Calculated properties

As12 Ga23 Ge2 P11 (11-21) (P3m1) was studied in r²SCAN, where its surface energy equals 0.96 J/m².

Within r²SCAN, Ag1 In1 Zr4 (Cmmm) (remark: metallic, and in good metals electrons carry most of the heat) is found to have a bulk modulus divided by modulus of rigidity of 3.19, a longitudinal sound velocity vL of 4.22 km s⁻¹, a transverse elastic wave velocity vt of 1.98 km s⁻¹, a Debye sound velocity vD of 2.23 km s⁻¹, a Debye temperature of 238 K and a minimum lattice thermal conductivity κ_min of 0.58 W/(m K).

In6P3BiSb2 (P3m1) was studied in PET-OMat-S (machine-learned potential), where its volume equals 31.9 Å³ per atom.

Within r²SCAN, mercury(II) tungstate (C2/c) is found to have a stiffness matrix element C44 of 29.1 GPa, a stiffness matrix element C55 of 34.0 GPa, a stiffness matrix element C66 of 40.6 GPa, a stiffness matrix element C15 of -13.4 GPa, a stiffness matrix element C25 of -7.8 GPa and a stiffness matrix element C35 of -10.9 GPa.

double perovskite Sr2DyNbO6 was studied in r²SCAN, where its electron polaron coupling constant α equals 2.77, its electron polaron binding energy equals 203 meV and its mean LO phonon frequency ωLO equals 70 meV.

Within r²SCAN, Ir1 Sc1 Zr2 (Immm) is found to have a R(450 nm) of 52 %, a R(550 nm) of 56 %, a R(633 nm) of 56 % and a R(650 nm) of 56 %.

Br6 Mg1 Sn1 (R-3) was studied in r²SCAN (remark: without LO-TO splitting), where its highest phonon wavenumber at q = 0 (without LO–TO splitting) equals 221 cm^-1.

Within GGA-PBEsol, manganese sulphate (C2/c) (remark: not the ground state) is found to have a highest spin moment of any atom of 4.503 Bohr magnetons and a median energy of optical excitations of 10.36 eV. As measured, MnSO4 (orthorhombic, Cmcm) has an ordered moment of 4.8 μB (for Mn, 4.2 K).

Ba1 Bi1 Ca1 Sn1 (Pmmm) was studied in HSE, where its computed band gap Eg equals 0.00 eV.

Within r2SCAN+rVV10 with HSE06 band edges, the Si(Ga) defect in chalcopyrite-ordered GaSb0.5As0.5 (at the chemical potential limit most favorable to the defect) is found to have a midgap formation energy of 0.72 eV.

Within r²SCAN, Mn6 Nb1 V1 (P4/mmm) is found to have a ρ of 6.66 g/cm³, a ΔE vs. competing phases of 54 meV per atom, an atomization energy per atom of 3.83 eV/atom and a Fermi-level density of states of 0.80 per eV per atom.

Within HSE06+SOC, conduction electrons in Al4 O11 Y4 (P1) is found to have a Seebeck coefficient at 600 K and a carrier concentration of 1e+18 cm⁻³ of -699 uV/K, a Seebeck coefficient at 600 K and a carrier concentration of 1e+19 cm⁻³ of -501 uV/K, a Seebeck coefficient at 600 K and a carrier concentration of 1e+20 cm⁻³ of -305 uV/K and a Seebeck coefficient at 600 K and a carrier concentration of 1e+21 cm⁻³ of -126 uV/K.

Within r2SCAN+rVV10, chalcopyrite CdSiAs2 (I-42d) is found to have a static dielectric constant κ of 13.6.

Within r2SCAN+rVV10 shifted to the HSE06 gap, Br6 Cs2 K1 Rb3 (C2/m) is found to have an energy at which direct absorption first reaches 1 per micrometre of 5.53 eV, a computed energy difference ΔE (absorption onset minus band gap) of 0.02 eV, an energy at which direct absorption first reaches 10 per micrometre of 6.35 eV, a direct optical absorption coefficient α at λ = 589 nm of 0.00 per μm and an ideal solar cell efficiency η (thickness L = 0.5 μm, direct absorption) of 0.0 %.

Within r²SCAN, Co5 Fe1 Ni12 (Cmmm) is found to have a worst-axis resistivity scaling figure of merit ρ0 × λ of 10.3 ×10⁻¹⁶ Ω m² and a transport spin polarization Pt of 69 %.

Within r2SCAN+rVV10, Cl6 Cs3 I1 (Pbam) is found to have an energy above the convex hull of 35 meV per atom, an atomization energy per atom of 2.73 eV/atom, a ρ of 3.46 g/cm³ and a formation energy with SOC of -1.563 eV/atom.

Pm-3m PrHg(111) on P63/mmc MoTe2(0001) was studied in r2SCAN+rVV10 with HSE06 band edges (remark: this method failed a lab check: a barrier's change between two metals on one substrate; 4f levels left out), where its φBn equals 0.29 eV and its φBp equals 0.92 eV.

Within r2SCAN+SOC, conduction electrons in dilithium tetraborate (I4_1cd) is found to have a Seebeck coefficient at 900 K and a carrier concentration of 1e+18 cm⁻³ of -587 uV/K, a Seebeck coefficient at 900 K and a carrier concentration of 1e+19 cm⁻³ of -390 uV/K, a Seebeck coefficient at 900 K and a carrier concentration of 1e+20 cm⁻³ of -201 uV/K and a Seebeck coefficient at 900 K and a carrier concentration of 1e+21 cm⁻³ of -55 uV/K.

Within r2SCAN+rVV10, C9H17NO3 (P-1) is found to have a volume of 7.6 Å³ per atom.

Cu2HgGeSe3S (Cm) (at 300 K) was studied in r²SCAN, where its κL equals 1.6 W/(m K), its κ_lat without phonon-isotope scattering equals 1.6 W/(m K), its lattice contribution to the thermal conductivity with 100 nm grains equals 0.93 W/(m K), its lattice heat diffusivity equals 0.91 mm²/s, its constant-volume volumetric heat capacity ρc_v equals 1.76 MJ/(m³ K) and its heat-capacity-weighted anharmonic phonon linewidth as a percentage of frequency equals 4.4.

Within r2SCAN+SOC, conduction electrons in Al1 O3 Rh1 (P6_3/mmc) is found to have a (PF/τ)_max (300 K) of 27 ×10¹⁰ W/(m K² s), a (PF/τ)_max (600 K) of 53 ×10¹⁰ W/(m K² s) and a (PF/τ)_max (900 K) of 61 ×10¹⁰ W/(m K² s).

Within r2SCAN shifted to the HSE06 gap, indium orthotantalate (I4_1md) is found to have an ordinary index no at 589 nm (E ⊥ c) of 2.09 and an index of refraction along c at a wavelength of 589 nm of 2.20.

PdCo8 (I4/mmm) (+3% biaxial strain in the (001) plane) was studied in MEAM (force field), where its lowest Γ-point phonon frequency excluding acoustic modes (imaginary reported as negative) equals 141.2 cm^-1.

Within r²SCAN, Ag1 Cl6 Ge1 Tl1 (P312) is found to have a volume of 29.0 Å³ per atom.